Calculated properties

Cd2SeTe (space group R-3m)
functional: PBEsol
conventional cell volume (hexagonal axes, 12 atoms): 296.3 Å³

K₂PuAl₂Sb₄ (space group C2/m)
functional: r2SCAN+rVV10
cell volume V (18 atoms): 568.1 Å³

Th₂BCl₂ (space group R3̄m)
functional: r2SCAN+rVV10
cell volume V (hexagonal axes): 387.1 Å³
number of formula units Z: 3

zircon (ZrSiO₄)
functional: PBEsol, at 300 K with vibrations, on the crystal relaxed again in that
unit cell volume (Z = 4): 263.5 Å³
volume per atom: 10.98 Å³

iron tetraboride (space group Pnnm)
functional: r2SCAN
volume of the unit cell: 71.17 Å³
number of formula units Z: 2

MgTi₄N₅ (space group Immm)
functional: PET-MAD-S 1.6 (machine-learned potential)
unit cell volume: 191.3 Å³
number of atoms in the cell: 20

BeMgCd₂Se₄ (space group P4̄2m)
functional: r2SCAN+D3(BJ)
unit-cell volume (Z = 1): 195.8 Å³

chalcopyrite cadmium germanium diarsenide
functional: r2SCAN
conventional cell volume: 403.3 Å³
number of formula units Z: 4

strontium tetraborate (space group Pmn2₁)
functional: SCAN
volume of the unit cell (Z = 2): 199.4 Å³
volume per atom: 8.310 Å³

ScTa5 (space group P-62m)
functional: r2SCAN
volume of the unit cell (Z = 1): 114.9 Å³

LiLaBi₄O₁₂ (space group P2₁/m)
functional: r2SCAN+rVV10
cell volume V (36 atoms): 523.8 Å³

SrCr2F6 (space group C2/m)
functional: r2SCAN+U
volume of the conventional unit cell (Z = 2): 276.7 Å³
volume per atom: 15.37 Å³

NbW (space group Cmm2)
functional: r2SCAN+SOC
volume of the unit cell (Z = 6): 201.8 Å³

zinc-blende boron monophosphide (space group F4̄3m)
functional: PBEsol
volume of the conventional unit cell (Z = 4): 92.44 Å³

Mg3HgSe4 (space group Pm-3m)
functional: PBEsol
cell volume V: 168.9 Å³
number of formula units Z: 1

moly disilicide (space group Fm3̄m)
functional: WC
unit cell volume: 198.3 Å³
number of atoms in the cell: 12

InGa₅Sb₆ (space group R3)
functional: rMS-RPBEl
volume of the unit cell (hexagonal axes, Z = 3): 1097 Å³

GST-124 (space group R3m)
functional: r2SCAN+rVV10
volume of the conventional unit cell (hexagonal axes, 21 atoms): 656.6 Å³

Mg₂NF (space group I4₁/amd)
functional: SevenNet-l3i5 (machine-learned potential)
volume of the unit cell: 180.9 Å³
number of formula units Z: 4
volume per atom: 11.31 Å³

CsKO2Cl (space group Cm)
functional: BEEF-vdW
cell volume V: 295.2 Å³
number of formula units Z: 2

GaAl2P3 (space group P-3m1)
functional: PBE
unit-cell volume (Z = 2): 199.3 Å³
volume per atom: 16.61 Å³

UCu₂P₂O₁₀ (space group C2/m)
functional: HISS
cell volume: 393.2 Å³
number of atoms in the cell: 30

Y₃GeC (space group Pm3̄m)
functional: PET-OMat-S (machine-learned potential)
unit cell volume (5 atoms): 111.6 Å³
volume per atom: 22.32 Å³

PbZn₄Se₅ (space group R3m)
functional: PBEsol
unit cell volume (hexagonal axes): 747.6 Å³
number of atoms in the cell: 30

PtICl (space group Pc)
functional: r2SCAN+D4
cell volume V: 164.9 Å³
number of formula units Z: 2

cupric ferrite (space group R3m)
functional: r2SCAN
volume of the conventional unit cell (hexagonal axes, 84 atoms): 874.4 Å³
volume per atom: 10.41 Å³

Hf₃Ga₂B₄ (space group P3̄m1)
functional: revTPSS
volume of the conventional unit cell: 114.8 Å³
number of formula units Z: 1

AgNaO (space group P4/mmm)
functional: revPBE
cell volume (3 atoms): 51.31 Å³

Ba2LuSbO6 (space group Fm-3m)
functional: r2SCAN
volume of the conventional unit cell (40 atoms): 585.2 Å³

NaAuGa₂Te₄ (space group P1)
functional: r2SCAN+rVV10
conventional cell volume: 245.8 Å³
number of atoms in the cell: 8

Na2LiSb (space group Fm-3m)
functional: r2SCAN
unit-cell volume: 387.7 Å³
number of formula units Z: 4

YB₃C (space group Cmmm)
functional: r2SCAN
unit cell volume: 226.6 Å³
number of atoms in the cell: 20